Simulation summary

Compound	Space group	Method	Result
BaRhNbO6	C2	r2SCAN	elastic constant C46 3.7 GPa
Zr5Pb3O	#193	r2SCAN	elastic constant C11 198 GPa; elastic constant C12 99.9 GPa; elastic constant C13 66.2 GPa; elastic constant C33 211 GPa; elastic constant C44 38.5 GPa
TaPtTe5	#63	r²SCAN+rVV10	elastic constant C11 104 GPa; elastic constant C12 10.4 GPa; elastic constant C13 32.0 GPa; elastic constant C22 35.2 GPa; elastic constant C23 17.1 GPa; elastic constant C33 146 GPa
Zr3GaN	#63	r2SCAN	elastic constant C44 93.6 GPa; elastic constant C55 114 GPa; elastic constant C66 128 GPa
KGdMo2O8	#2	r2SCAN	elastic constant C45 -7.5 GPa; elastic constant C46 -2.2 GPa; elastic constant C56 3.7 GPa
La4MgGa	#6	r2SCAN	elastic constant C44 20.4 GPa; elastic constant C55 14.4 GPa; elastic constant C66 22.4 GPa; elastic constant C15 2.8 GPa; elastic constant C25 5.8 GPa; elastic constant C35 -0.7 GPa
Bi2ScGaO6	P21/c	r2SCAN	elastic constant C11 269 GPa; elastic constant C12 139 GPa; elastic constant C13 133 GPa; elastic constant C22 252 GPa; elastic constant C23 127 GPa; elastic constant C33 268 GPa
La2PdCu2	#12	r2SCAN	elastic constant C46 -0.2 GPa